r2SCAN with spin–orbit coupling run on K3BaCu7S6 (C2/m, No. 12), holes (remark: The undoped crystal's own electrons and holes change the coefficient by 10 μV/K or more up to 10¹⁸ per cm³ at 300 K, up to 10¹⁹ at 600 K and up to 10²⁰ at 900 K, and the second set's often at heavier doping and lower temperature too. Those values, of which some even have their sign reversed, hang on the gap, and on giving electrons and holes the same relaxation time. r2SCAN usually makes a gap too narrow. HSE06 gives these bands a gap of 1.12 eV) finished: Seebeck coefficient at 600 K (doping 1e+18 per cm³) = -101 μV/K, Seebeck coefficient at 600 K (doping 1e+19 per cm³) = 185 μV/K, Seebeck coefficient at 600 K (doping 1e+20 per cm³) = 248 μV/K, Seebeck coefficient at 600 K (doping 1e+21 per cm³) = 89 μV/K
r2SCAN with spin–orbit coupling run on wurtzite AlSb, holes (remark: The undoped crystal's own electrons and holes change the coefficient by 10 μV/K or more up to 10¹⁸ per cm³ at 900 K, and the second set's often at heavier doping and lower temperature too. Those values hang on the gap, and on giving electrons and holes the same relaxation time. r2SCAN usually makes a gap too narrow. HSE06 gives these bands a gap of 1.42 eV) finished: Seebeck coefficient at 600 K (doping 1e+18 per cm³) = 494 μV/K, Seebeck coefficient at 600 K (doping 1e+19 per cm³) = 304 μV/K, Seebeck coefficient at 600 K (doping 1e+20 per cm³) = 150 μV/K, Seebeck coefficient at 600 K (doping 1e+21 per cm³) = 48 μV/K
HSE06 with spin–orbit coupling run on Si2BP (I-42d), holes finished: Seebeck coefficient at 600 K (doping 1e+18 per cm³) = 599 μV/K, Seebeck coefficient at 600 K (doping 1e+19 per cm³) = 402 μV/K, Seebeck coefficient at 600 K (doping 1e+20 per cm³) = 218 μV/K, Seebeck coefficient at 600 K (doping 1e+21 per cm³) = 82 μV/K
r2SCAN with spin–orbit coupling run on Bi14O16(SeO4)5 (C2, No. 5), CB electrons finished: Seebeck coefficient at 600 K (doping 1e+18 per cm³) = -574 μV/K, Seebeck coefficient at 600 K (doping 1e+19 per cm³) = -376 μV/K, Seebeck coefficient at 600 K (doping 1e+20 per cm³) = -180 μV/K, Seebeck coefficient at 600 K (doping 1e+21 per cm³) = -35 μV/K
HSE06 with spin–orbit coupling run on LaSbO4 (P2_1/c, No. 14), CB electrons finished: Seebeck coefficient at 600 K (doping 1e+18 per cm³) = -498 μV/K, Seebeck coefficient at 600 K (doping 1e+19 per cm³) = -302 μV/K, Seebeck coefficient at 600 K (doping 1e+20 per cm³) = -128 μV/K
r2SCAN with spin–orbit coupling run on BaZnF4 (Cmc2_1, No. 36), CB electrons finished: Seebeck coefficient at 600 K (doping 1e+18 per cm³) = -502 μV/K, Seebeck coefficient at 600 K (doping 1e+19 per cm³) = -306 μV/K, Seebeck coefficient at 600 K (doping 1e+20 per cm³) = -130 μV/K
HSE06 with spin–orbit coupling run on LaYO3 (P2_1/m, No. 11), holes finished: Seebeck coefficient at 600 K (doping 1e+18 per cm³) = 790 μV/K, Seebeck coefficient at 600 K (doping 1e+19 per cm³) = 591 μV/K, Seebeck coefficient at 600 K (doping 1e+20 per cm³) = 393 μV/K, Seebeck coefficient at 600 K (doping 1e+21 per cm³) = 195 μV/K
r2SCAN with spin–orbit coupling run on CuSnSeF (P4/nmm), holes (remark: The undoped crystal's own electrons and holes change the coefficient by 10 μV/K or more up to 10¹⁸ per cm³ at 600 K and up to 10¹⁹ at 900 K, and the second set's often at heavier doping and lower temperature too. Those values, of which some even have their sign reversed, hang on the gap, and on giving electrons and holes the same relaxation time. r2SCAN usually makes a gap too narrow. HSE06 gives these bands a gap of 1.23 eV) finished: Seebeck coefficient at 600 K (doping 1e+18 per cm³) = 674 μV/K, Seebeck coefficient at 600 K (doping 1e+19 per cm³) = 518 μV/K, Seebeck coefficient at 600 K (doping 1e+20 per cm³) = 320 μV/K, Seebeck coefficient at 600 K (doping 1e+21 per cm³) = 128 μV/K
HSE06 with spin–orbit coupling run on TaON (I41md), electrons finished: Seebeck coefficient at 600 K (doping 1e+18 per cm³) = -508 μV/K, Seebeck coefficient at 600 K (doping 1e+19 per cm³) = -312 μV/K, Seebeck coefficient at 600 K (doping 1e+20 per cm³) = -134 μV/K
r2SCAN with spin–orbit coupling run on ZnHfN2 (I-42d, No. 122), CB electrons finished: Seebeck coefficient at 600 K (doping 1e+18 per cm³) = -528 μV/K, Seebeck coefficient at 600 K (doping 1e+19 per cm³) = -331 μV/K, Seebeck coefficient at 600 K (doping 1e+20 per cm³) = -151 μV/K, Seebeck coefficient at 600 K (doping 1e+21 per cm³) = -55 μV/K
HSE06 with spin–orbit coupling run on CsCuS4 (P212121), electrons finished: Seebeck coefficient at 600 K (doping 1e+18 per cm³) = -770 μV/K, Seebeck coefficient at 600 K (doping 1e+19 per cm³) = -571 μV/K, Seebeck coefficient at 600 K (doping 1e+20 per cm³) = -372 μV/K, Seebeck coefficient at 600 K (doping 1e+21 per cm³) = -168 μV/K
r2SCAN with spin–orbit coupling run on C2H4N8O2Rb2 (P2_1/c, No. 14), CB electrons (remark: The electrons are so heavy that they may hop rather than move in bands, which the calculation assumes) finished: Seebeck coefficient at 600 K (doping 1e+18 per cm³) = -747 μV/K, Seebeck coefficient at 600 K (doping 1e+19 per cm³) = -549 μV/K, Seebeck coefficient at 600 K (doping 1e+20 per cm³) = -350 μV/K, Seebeck coefficient at 600 K (doping 1e+21 per cm³) = -148 μV/K
HSE06 with spin–orbit coupling run on InP5 (Pmc2_1, No. 26), holes finished: Seebeck coefficient at 600 K (doping 1e+18 per cm³) = 614 μV/K, Seebeck coefficient at 600 K (doping 1e+19 per cm³) = 417 μV/K, Seebeck coefficient at 600 K (doping 1e+20 per cm³) = 228 μV/K, Seebeck coefficient at 600 K (doping 1e+21 per cm³) = 93 μV/K
HSE06 with spin–orbit coupling run on Y2Se3 (C2/m), electrons finished: Seebeck coefficient at 600 K (doping 1e+18 per cm³) = -579 μV/K, Seebeck coefficient at 600 K (doping 1e+19 per cm³) = -382 μV/K, Seebeck coefficient at 600 K (doping 1e+20 per cm³) = -196 μV/K, Seebeck coefficient at 600 K (doping 1e+21 per cm³) = -54 μV/K
r2SCAN with spin–orbit coupling run on YbI2 (P-3m1, No. 164), CB electrons (remark: The undoped crystal's own electrons and holes change the coefficient by 10 μV/K or more up to 10¹⁸ per cm³ at 300 K, up to 10²⁰ at 600 K and up to 10²⁰ at 900 K, and the second set's often at heavier doping and lower temperature too. Those values hang on the gap, and on giving electrons and holes the same relaxation time. r2SCAN usually makes a gap too narrow. HSE06 gives these bands a gap of 2.43 eV) finished: Seebeck coefficient at 600 K (doping 1e+18 per cm³) = -327 μV/K, Seebeck coefficient at 600 K (doping 1e+19 per cm³) = -320 μV/K, Seebeck coefficient at 600 K (doping 1e+20 per cm³) = -255 μV/K, Seebeck coefficient at 600 K (doping 1e+21 per cm³) = -104 μV/K
r2SCAN with spin–orbit coupling run on CaIn2O4 (Pnma, No. 62), CB electrons finished: Seebeck coefficient at 600 K (doping 1e+18 per cm³) = -422 μV/K, Seebeck coefficient at 600 K (doping 1e+19 per cm³) = -230 μV/K, Seebeck coefficient at 600 K (doping 1e+20 per cm³) = -79 μV/K